Simulation summary

| formula | symmetry | case | functional | remark | result |
|---|---|---|---|---|---|
| Ti2Rh2SbAs | Pm | Ti vacancy, site 1b at 0.63 0.5 0.88 | r2SCAN with HSE06 band edges | further charges may be stable | zero-phonon energy for electron capture at a centre of charge -3 0.87 eV; dFC (electron capture, initial charge state -3) 0.11 eV; vertical emission energy for radiative electron capture by the -3 state 0.76 eV; luminescence band width at 300 K for capture of an electron by the defect with charge -3 0.18 eV |
| LiTh2(PO4)3 | Cc, #9 | - | r2SCAN | - | shortest P–O bond length 1.52 angstrom; shortest Li–O bond length 1.98 angstrom; shortest Th–O bond length 2.31 angstrom |